Computed values

S3SeSr4 in C2/m, interstitial Sr
functional: r²SCAN+rVV10 with HSE06 band edges
remark: further charges may be stable
number of unpaired spins in charge state +2: 0.00
number of unpaired spins in charge state +1: 1

CrO2(100) [P4_2/mnm]/AgAlTe2(110) [I-42d] interface
functional: r²SCAN+rVV10
minimum distance across the interface d_min: 1.73 angstrom
dipole-induced potential shift at the interface: 0.765 eV

BiLaO4 in P2_1/c, calculated at 300 K
functional: r²SCAN
lattice thermal conductivity κ_L of an individual 100 nm crystallite along the a axis: 2.0 W/mK
κ_L along b in a single 100 nm grain: 2.9 W/mK
lattice thermal conductivity along the c axis within a single 100 nm grain: 3.1 W/mK

C4Nb3Ta2 in C2/m
functional: r²SCAN
lattice constant a: 10.42 angstrom
unit cell dimension b: 3.165 angstrom
c-axis length: 7.719 angstrom